| formula | symmetry | case | method | remark | BEEF-vdW formation energy [eV/atom] | σ(ΔE$_f$) over the BEEF-vdW ensemble [eV/atom] | spread of ΔE = E − E(competing-phase mixture) [meV atom⁻¹] | share of ensemble functionals that energetically favor it over the mixture of competing phases [%] |
|---|---|---|---|---|---|---|---|---|
| V$_2$TcSi | Ama2 | compare: mixture | BEEF-vdW | - | -0.590 | 0.125 | 2 | 100 |
| VSiB | Cmcm | compare: mixture | BEEF-vdW | - | -0.578 | 0.206 | 78 | 43 |
| CaSb$_2$O$_4$ | I4/mmm | compare: mixture | BEEF-vdW | relaxed again to a volume 10% larger than its try's | -1.832 | 0.220 | 42 | 48 |